First-principles data

## Au2Ga2Bi (I4/mmm)
DFT (r2SCAN) results
Au 5d orbital occupancy per atom: 9.6
band center ε_5d − E_F of occupied Au states: -5.22 eV
Ga 4s orbital occupancy per atom: 1.2
band center ε_4s − E_F of occupied Ga states: -6.49 eV
Ga 4p orbital occupancy per atom: 2.1
band center ε_4p − E_F of occupied Ga states: -4.43 eV